Computed values

formula; space group; functional; result
CdWS4; I41/a; mBEEF; "cell volume 696.8 Å³; number of formula units Z 4"
ErPdP; Pnma; DFT (r2SCAN); "cell volume 209.3 Å³; number of formula units Z 4; volume per atom 17.44 Å³"
Ti₅Sn₃Si; P6₃/mcm; DFT (r2SCAN); "cell volume 321.3 Å³; number of atoms in the cell 18; volume per atom 17.85 Å³"
Gd2Mo3O12; P-421m; DFT (r2SCAN); cell volume (34 atoms) 590.2 Å³
Zn₆Ga₅Al; C2/m; DFT (r2SCAN); "cell volume 383.8 Å³; number of formula units Z 2"
BaCo₂Ge₂O₇; C2/c; DFT (r2SCAN); "cell volume 1346 Å³; number of atoms in the cell 96"
SiTe₈Se₇O₃₂; P1; r²SCANh; "cell volume 757.4 Å³; number of formula units Z 1"
Sr₂CdGe₂OS₆; P4̄2₁m; vdW-DF3-opt2; "cell volume (24 atoms) 572.9 Å³; volume per atom 23.87 Å³"